Computed values

| Compound | Symmetry | Method | Result |
|---|---|---|---|
| hexagonal trilithium antimonide | P6_3/mmc | DFT (LDA) | volume of the conventional unit cell (8 atoms) 147.6 Å³ |
| Mg4AgIn7 | C2/m | r2SCAN+rVV10 | volume of the conventional unit cell (Z = 2) 541.0 Å³ |
| ScZnGa5 | P4/mmm | HISS | volume of the conventional unit cell 123.6 Å³; number of atoms in the cell 7 |
| cubic Hf3MgN4 | Pm-3m | HISS+SOC | volume of the conventional unit cell 89.29 Å³; number of formula units Z 1 |
| 1T'-molybdenum(IV) telluride | - | PBE+D3(BJ) | volume of the conventional unit cell (Z = 4) 290.8 Å³; volume per atom 24.23 Å³ |
| hexagonal BiSbSi3S9 | P6_3 | DFT (r2SCAN) | volume of the conventional unit cell (28 atoms) 748.8 Å³ |
| Y2Ni4Ga3Ge | P-4m2 | DFT (r2SCAN) | volume of the conventional unit cell 159.5 Å³; number of atoms in the cell 10; volume per atom 15.95 Å³ |
| orthorhombic ordered Mg0.5Cd0.5 | Amm2 | DFT-PBEsol | volume of the conventional unit cell (12 atoms) 246.9 Å³; volume per atom 20.58 Å³ |
| tetragonal Al2VF4 | I4/mmm | DFT (r2SCAN) | volume of the conventional unit cell (Z = 2) 245.8 Å³ |
| hexagonal Ga2Ca | P6/mmm | DFT-PBEsol | volume of the conventional unit cell (Z = 1) 64.06 Å³ |
| monoclinic Pb5S2I6 | C2/m | PBE0 | volume of the conventional unit cell 987.0 Å³; number of formula units Z 2 |
| monoclinic Sn3Ni8 | C2/m | DFT (r2SCAN) | volume of the conventional unit cell (Z = 2) 283.0 Å³ |
| hexagonal RuZrC | P-62m | DFT (r2SCAN) | volume of the conventional unit cell 113.7 Å³; number of atoms in the cell 9; volume per atom 12.64 Å³ |
| tetragonal Al8CoHo2 | P4/mmm | DFT (r2SCAN) | volume of the conventional unit cell (11 atoms) 192.8 Å³; volume per atom 17.53 Å³ |
| tetragonal Al3V5 | I4/mmm | r2SCAN+D3(BJ)-ATM | volume of the conventional unit cell (16 atoms) 220.1 Å³ |
| trigonal SnBrI | P3m1 | rev-vdW-DF2 | volume of the conventional unit cell 111.7 Å³; number of formula units Z 1 |
| trigonal V2RhBaO8 | P-3 | DFT (r2SCAN) | volume of the conventional unit cell (Z = 1) 173.0 Å³ |
| trigonal LiRbGeF6 | P312 | DFT-PBEsol | volume of the conventional unit cell 139.1 Å³; number of formula units Z 1 |
| ferroelectric LiNbO3 | R3c | r2SCANh | volume of the conventional unit cell (hexagonal axes, Z = 6) 314.7 Å³; volume per atom 10.49 Å³ |
| Mo2SnC | R3m | PET-OMAD-S (machine-learned potential) | volume of the conventional unit cell (hexagonal axes) 173.2 Å³; number of atoms in the cell 12 |
| cubic InRh2Lu | Fm-3m | DFT (r2SCAN) | volume of the conventional unit cell 277.0 Å³; number of atoms in the cell 16; volume per atom 17.31 Å³ |
| filled β-cristobalite-type TaCsN2 | Fd-3m | DFT (r2SCAN) | volume of the conventional unit cell (Z = 8) 701.4 Å³ |
| rhombohedral AgBiTe2 (silver bismuth ditelluride) | R3m | DFT (r2SCAN) | volume of the conventional unit cell (hexagonal axes) 401.9 Å³; number of atoms in the cell 12 |
| Mo8Ru | I4/mmm | SevenNet-0 (machine-learned potential) | volume of the conventional unit cell (18 atoms) 282.8 Å³ |
| rhombohedral Al4RuCo2 | R3m | DFT-PBEsol | volume of the conventional unit cell (hexagonal axes, 21 atoms) 278.5 Å³; volume per atom 13.26 Å³ |
| monoclinic LaKRb2F6 | P2_1/c | DFT (r2SCAN) | volume of the conventional unit cell 423.8 Å³; number of formula units Z 2 |
| Y4PtAg3 | Im-3m | DFT (r2SCAN) | volume of the conventional unit cell 367.0 Å³; number of formula units Z 2 |
| tetragonal ZnHfAl | I4mm | OFR2 | volume of the conventional unit cell (Z = 2) 99.84 Å³; volume per atom 16.64 Å³ |
| CuAl8 | I4/mmm | HSEsol | volume of the conventional unit cell 278.7 Å³; number of atoms in the cell 18 |
| fluorite-type cobalt disilicide | - | PET-MAD-S 1.6 (machine-learned potential) | volume of the conventional unit cell 149.7 Å³; number of atoms in the cell 12; volume per atom 12.47 Å³ |
| SrSnO3 | Imma | DFT (r2SCAN) | volume of the conventional unit cell 265.4 Å³; number of atoms in the cell 20; volume per atom 13.27 Å³ |
| rhombohedral Ir3OsYLa | R-3m | DFT (r2SCAN) | volume of the conventional unit cell (hexagonal axes) 666.7 Å³; number of atoms in the cell 36 |